Calculated properties

crystal & symmetry & case & lab value & functional & remark & result \\
\hline
YTiN2 & R-3m, rhombohedral & - & - & r2SCAN & - & optical absorption per unit volume of a small spherical particle in water between 400 and 700 nm 20 μm²/μm³; optical absorption per unit volume of a small spherical particle in water between 700 and 1350 nm 19 μm²/μm³ \\
Ta2O5 & Cmmm, orthorhombic & at 4.5 GPa & - & PBEsol & - & lowest zone-centre optic mode frequency (negative when imaginary) -25.78 cm-1 \\
TiVNi2Ge4 & I4/mmm, tetragonal & - & - & N12 & - & D(E) averaged from about 0.4 eV below to about 0.4 eV above E_F 0.720 states/eV per atom \\
Ru4Al3Ge & Im-3m, cubic & - & - & vdW-DF3-opt1 & - & volume per atom 13.3 Å³/atom \\
wollastonite (CaSiO3) & P-1, triclinic & C_O, most favourable growth environment for this defect, position 2i, (x, y, z) = (0.27, 0.32, 0.28) & - & r2SCAN with HSE06 band edges & - & defect formation energy at mid-gap 3.85 eV \\
Bi2Al4O9(010) (Pbam) with a GaAs(110) (F-43m) overlayer & - & - & - & r2SCAN+rVV10 & - & interfacial work of separation 0.433 J m-2; d_min (film–substrate) 1.92 Å; interfacial dipole energy 1.27 eV \\
moganite (SiO2) & C2/c & C on O's site, site 8f at 0.21 0.43 0.69 & - & r2SCAN with HSE06 band edges & further charges may be stable & emission FWHM at 300 K for hole capture in charge state -1 0.79 eV \\
Y2MgPd & P4/mmm, tetragonal & - & - & r2SCAN & - & volume per atom 24.4 Å³/atom \\
Ba2SiPo2S2 & P2_1/m, monoclinic & - & - & r2SCAN+rVV10 shifted to the HSE06 gap & - & refractive index in the long-wavelength limit 2.57; optical permittivity ε_opt 6.62; optical constant n at 589 nm 2.88; long-wavelength birefringence 0.256; refractive-index anisotropy at 589 nm 0.512; optical absorption edge at 1 μm⁻¹ (direct transitions only) 2.33 eV \\
BiCu2O2(PO4) & Pnma, orthorhombic & - & - & r2SCAN+U & - & 6s-projected electron count per Bi site in the occupied bands 1.8; barycentre of the filled part of the Bi 6s band referenced to the valence band edge E_v -8.08 eV; 6p-projected electron count per Bi site in the occupied bands 1.3; barycentre of the filled part of the Bi 6p band referenced to the valence band edge E_v -3.47 eV; 3d-projected electron count per Cu site in the occupied bands 9.2; barycentre of the filled part of the Cu 3d band referenced to the valence band edge E_v -3.28 eV \\
Ti2PdC & P63/mmc & - & - & r2SCAN & - & 3d-projected electron count per Ti site in the occupied bands 2.8; Ti 3d-band center vs. E_F (occupied states) -2.60 eV; 4d-projected electron count per Pd site in the occupied bands 9.3; Pd 4d-band center vs. E_F (occupied states) -3.50 eV; 2p-projected electron count per C site in the occupied bands 3.3; C 2p-band center vs. E_F (occupied states) -3.65 eV \\
FeAsO4 & Pmn2_1, orthorhombic & - & FeAsO4 (monoclinic, P21/c): density = 4.32 g/cm³ (single crystal, specific gravity) & r2SCAN+U & - & energy above hull (E_hull) 51 meV atom⁻¹; D_calc 4.85 g/cm^3 \\